Simulation summary

With r²SCAN, we obtain for monoclinic Cl$_{2}$N$_{4}$Sr$_{4}$W (#11) a tungsten 5d occupation number per atom of 3.6, a W 5d-band center vs. VBM (occupied states) of -3.02 eV, a nitrogen 2p occupation number per atom of 4.4, a N 2p-band center vs. VBM (occupied states) of -1.60 eV, a chlorine 3p occupation number per atom of 5.8 and a Cl 3p-band center vs. VBM (occupied states) of -4.30 eV.